| crystal | symmetry | functional | computed band gap [eV] |
|---|---|---|---|
| orthorhombic bismuth metaphosphate | C222₁, #20 | r²SCAN | 5.50 |